Calculated properties

Mg<sub>2</sub>CdZnSe<sub>4</sub> (P-4m2) was studied in DFT-r2SCAN, where its theoretical lowest direct bandgap equals 2.199 eV.
Within a search for surface states (r2SCAN), zincblende gallium arsenide (F-43m) is found to have a theoretical extent of unoccupied surface states into the band gap of 0.00 eV, a theoretical extension of filled surface states into the gap from the valence band edge of 0.00 eV and a theoretical part of the energy gap E<sub>g</sub> taken up by surface states of 0.00 eV.
Within DFT-HSE06, WAlSe<sub>4</sub> (C2/m) is found to have a theoretical VBM–CBM gap of 0.0 eV.
V<sub>2</sub>W<sub>2</sub>Al (C2/m) was studied in DFT-r2SCAN, where its modulus of rigidity equals 102 GPa, its E equals 262 GPa, its Poisson's ratio equals 0.28, its ρ equals 11.2 g cm⁻³, its bulk modulus under hydrostatic loading equals 201 GPa and its universal anisotropy index A^U equals 0.36.
Within DFT-r2SCAN, the (110) surface of Mg2Ir5SiB2 (P4/mbm) (ending in half a plane of Si over 2 Ir) is found to have a γ<sub>surf</sub> of 2.0 J/m^2.
P4/mmm MnPt(001) on Fm-3m Rb2Se(111) was studied in r2SCAN+rVV10 with HSE06 band edges (remark: this method failed a lab check: a barrier's change between two metals on one substrate), where its electron Schottky barrier equals 0.201 eV and its hole Schottky barrier equals 2.43 eV.
Al replacing Mg (Al<sub>Mg</sub>) in α-magnesium silver antimonide was studied in DFT-HSE06 (remark: further charges may be stable), where its ε(+/0) − E<sub>v</sub> equals 0.30 eV and its E<sub>c</sub> − ε(+/0) equals 0.00 eV.
HfNbMoIr (F-43m) was studied in DFT-r2SCAN, where its K<sub>0</sub> equals 229 GPa.